DFT results

According to r²SCAN, BeCrMoO7 (P1) has a magnetic moment of 0.00 μB/formula unit.
According to r²SCAN+U, Zn7Fe2O10 (R3m) has a magnetic moment per formula unit of 0.00 μB.
At the r²SCAN level, L12 Fe3Pt (Pm-3m) shows a total spin moment of 9.37 μB/formula unit.
At the r²SCAN level, Lu2Zr11C12 (P-1) shows a total spin moment per formula unit of 0.00 μB.
According to r²SCAN+U, TiWO4 (P2/c) has a total magnetic moment of 0.00 μB/formula unit.
According to PBE, KBiTe2 (R-3m) has a total magnetic moment per formula unit of 0.00 μB.
At the BEEF-vdW level, CoNi2 (I4_1/amd) shows a magnetic moment of 2.99 μB/formula unit.
According to r²SCAN, Co3Ir2 (C2/m) has a total spin moment of 7.04 μB per formula unit.
According to r²SCAN, BaLaMgTaO6 (C2/m) has a magnetic moment per formula unit of 0.00 μB.
According to r²SCAN, LaCuCr3O8 (P3m1) (remark: another spin order may be lower) has a net magnetic moment per formula unit of 6.01 μB.
At the r²SCAN level, Dy2Nb3Si4 (Pnma) (remark: 4f moments left out) shows a magnetic moment per formula unit of 0.00 μB.
According to r²SCAN, NaBiS2 (R-3m) has a magnetic moment of 0.00 μB per formula unit.
At the r²SCAN level, Sc3Sb2S (Immm) shows a total spin moment of 0.00 μB per formula unit.
At the r²SCAN level, Pt2Au3 (R-3m) shows a total magnetic moment of 0.00 μB per formula unit.
At the r²SCAN level, Ti5Ni2Zn4 (I4/mmm) (remark: the magnetic order is undecided) shows a magnetic moment of 0.82 μB per formula unit.
At the vdW-DF-cx level, BaCCl (C2/m) shows a magnetic moment per formula unit of 0.00 μB.
At the r²SCAN+rVV10 level, CuPd2O3 (Cccm) shows a magnetic moment per formula unit of 0.00 μB.
At the r²SCAN level, VBC (Cmcm) shows a magnetic moment of 0.00 μB/formula unit.
At the r²SCAN level, LiScMgPt (F-43m) shows a net moment per formula unit of 0.00 μB.
At the r²SCAN+rVV10 level, NaAu2Al (P6_3/mmc) shows a total spin moment of 0.00 μB/formula unit.
At the PBE0 level, CsNbF6 (P3m1) shows a magnetic moment of 0.00 μB per formula unit.
At the r²SCAN level, CsRbK4O3 (I4mm) shows a net magnetic moment of 0.00 μB/formula unit.
At the r²SCAN level, Na2ScFeO4 (P2/m) (remark: other calculations of this phase find no net moment) shows a magnetic moment of 5.00 μB/formula unit.
According to HSE06, RbOH (Cmc21) has a total magnetic moment of 0.00 μB per formula unit.